Computed values

- CaP4O11 [Cmce], Cl on O's site, site 8f at 0 0.13 0.4, in the growth that favours it most: r²SCAN with HSE06 band edges formation energy with Fermi level in mid gap 1.46 eV
- GaAl3As4 [P-43m], Fe on Ga's site, in the growth that favours it most: r²SCAN with HSE06 band edges formation energy with Fermi level in mid gap 1.03 eV
- orthorhombic TlVO₉S₂ [P2₁2₁2₁], Tlᵢ, under the most favorable growth conditions for the defect: r²SCAN with HSE06 band edges (remark: further charges may be stable) formation energy with Fermi level in mid gap -0.03 eV
- cubic Bi₄Au₃Sm₃ [I4̄3d], Hᵢ, under the most favorable growth conditions for the defect: r²SCAN+rVV10 with HSE06 band edges formation energy with Fermi level in mid gap 1.50 eV